r2SCAN gives Rb<sub>2</sub>KScF<sub>6</sub> (rubidium potassium scandium fluoride) in P2<sub>1</sub>/c an isochoric heat capacity (50 K) of 83 J/(mol K), an isochoric heat capacity (100 K) of 146 J/(mol K), an isochoric heat capacity (200 K) of 203 J/(mol K), an isochoric heat capacity (298 K) of 224 J/(mol K), an isochoric heat capacity (600 K) of 242 J/(mol K) and an isochoric heat capacity (1000 K) of 247 J/(mol K).
r2SCAN+U predicts that MgFeTeO<sub>6</sub> in P312 has an isochoric heat capacity (50 K) of 16.2 J/(mol K), an isochoric heat capacity (100 K) of 54.9 J/(mol K), an isochoric heat capacity (200 K) of 123.3 J/(mol K), an isochoric heat capacity (298 K) of 162.9 J/(mol K), an isochoric heat capacity (600 K) of 205.2 J/(mol K) and an isochoric heat capacity (1000 K) of 216.9 J/(mol K).
r2SCAN+rVV10 predicts that RePCl<sub>9</sub> in P-1 has an isochoric heat capacity (50 K) of 87 J/(mol K), an isochoric heat capacity (100 K) of 156 J/(mol K), an isochoric heat capacity (200 K) of 219 J/(mol K), an isochoric heat capacity (298 K) of 243 J/(mol K), an isochoric heat capacity (600 K) of 265 J/(mol K) and an isochoric heat capacity (1000 K) of 271 J/(mol K).
r2SCAN predicts that LiP5 in Pna21 has an isochoric heat capacity (50 K) of 23.4 J/(mol K), an isochoric heat capacity (100 K) of 58.2 J/(mol K), an isochoric heat capacity (200 K) of 105.0 J/(mol K), an isochoric heat capacity (298 K) of 125.4 J/(mol K), an isochoric heat capacity (600 K) of 142.8 J/(mol K) and an isochoric heat capacity (1000 K) of 147.0 J/(mol K).